Calculated properties

RbNbO3 in No. 99 was studied in DFT-HSE06, where its conventional cell volume equals 82.70 Å³ and its number of formula units Z equals 1.
Within r²SCAN+rVV10, Sr2AlSi in No. 160 is found to have a conventional cell volume (hexagonal axes) of 392.4 Å³ and a number of formula units Z of 3.